Simulation summary

We ran r2SCAN+rVV10 on TaOCl2 (space group C2/m) and found that its unit cell volume (Z = 4) is 318.2 Å³. When Zr2TaB6 (space group P6/mmm) is calculated with r²SCAN, the volume of the unit cell is 88.65 Å³ and the number of atoms in the cell is 9.